Computed values

Calculations on V4FeNi5 (P4/mmm) with r2SCAN yield a maximum local spin magnetic moment μ_spin within a sphere of 2.93 μ_B. With r2SCAN, we obtain for the (100) surface of Ta3Mo5 (I4mm, #107) (4.5-Å-thick slab) a vacuum work function of 4.54 eV. With r2SCAN, we obtain for La2BiInO7 (Imma) (at 600 K) a lattice component of thermal conductivity (κ_l) of 2.6 W/mK, a lattice thermal conductivity without isotope scattering of 2.6 W/mK, a lattice thermal conductivity including grain-boundary scattering (100 nm grains) of 2.0 W/mK, a lattice thermal diffusivity of 0.98 mm²/s, a ρc_v of 2.65 MJ/(m³ K) and a heat-capacity-weighted anharmonic linewidth-to-frequency ratio in percent of 6.3. Calculations on the (10-11) surface of GdAl2Si2 (P-3m1, #164) (Al-terminated, with Si beneath) with r2SCAN yield a Gd magnetic moment (topmost sites, within atomic spheres) of 7.08 μ_B.